Calculated properties

r2SCAN meta-GGA gives WMn2Si (#65) a volume of the unit cell of 95.47 Å³, a number of formula units Z of 2 and a volume per atom of 11.93 Å³. PET-OMat-S (machine-learned potential) gives NdC3O6H3 (#160) a volume of the unit cell (hexagonal axes) of 410.0 Å³ and a number of formula units Z of 3. r2SCAN meta-GGA predicts that SrTeO3 (#161) has a unit cell volume (hexagonal axes, Z = 6) of 501.6 Å³. rigid-ion Morse (force field) gives alpha-quartz GeO2 a cell volume (Z = 3) of 149.6 Å³. r2SCAN meta-GGA predicts that Ni8B3C (#89) has a conventional cell volume (Z = 1) of 102.0 Å³. DFT (PBEsol) predicts that Y2SnSe4 (#12) has a volume of the unit cell of 402.2 Å³ and a number of atoms in the cell of 14. DFT (PBEsol) predicts that Si2N2O (#36) has a unit cell volume of 240.0 Å³ and a number of formula units Z of 4. DFT (PBEsol) gives Sr2Cu2Zn (#71) a volume of the conventional unit cell of 235.7 Å³ and a number of atoms in the cell of 10. r2SCAN meta-GGA gives CoPd5 (P-62m) a unit cell volume of 86.94 Å³ and a number of atoms in the cell of 6. r2SCAN meta-GGA gives ScHf6N (#15) a volume of the conventional unit cell of 644.5 Å³ and a number of formula units Z of 4. HSE06 hybrid DFT predicts that Ca2CdO3 (#71) has a unit-cell volume of 163.1 Å³ and a number of formula units Z of 2. r2SCAN meta-GGA predicts that Po2Te (C2/m) has a volume of the unit cell (Z = 6) of 670.7 Å³. DFT (PBEsol) predicts that Ge3Si3N8 (#5) has a unit cell volume (28 atoms) of 292.2 Å³ and a volume per atom of 10.44 Å³. r2SCANh predicts that ZnBe3O4 (#215) has a volume of the conventional unit cell (Z = 1) of 63.60 Å³. DFT (PBEsol) predicts that NbB2 (Pmmn) has a cell volume of 62.18 Å³, a number of atoms in the cell of 6 and a volume per atom of 10.36 Å³. HSE06 hybrid DFT gives CrZrSbO6 (P42nm) a unit cell volume (18 atoms) of 205.6 Å³. r2SCAN meta-GGA predicts that Ti2WZn (#225) has a volume of the unit cell of 248.7 Å³ and a number of formula units Z of 4. PBEsol+D3 predicts that antiperovskite Ca3NBi (#221) has a cell volume V (Z = 1) of 111.4 Å³ and a volume per atom of 22.27 Å³. r2SCAN meta-GGA gives TiMo2Si6 (C222) a cell volume V of 243.2 Å³ and a number of formula units Z of 2. DFT (PBEsol) predicts that LiBiSn2O6 (#146) has a volume of the conventional unit cell (hexagonal axes, Z = 3) of 377.2 Å³. r2SCAN+rVV10 gives SiSe2 (P21/c) a volume of the conventional unit cell of 319.4 Å³ and a number of formula units Z of 4. revPBE predicts that alpha-BaZn2As2 has a unit cell volume of 488.4 Å³ and a number of formula units Z of 4. r2SCAN meta-GGA predicts that Y3Pd9B2 (#123) has a cell volume V of 225.5 Å³ and a number of atoms in the cell of 14. EAM (force field) gives gamma′-Ni3Al a cell volume of 48.47 Å³ and a number of atoms in the cell of 4.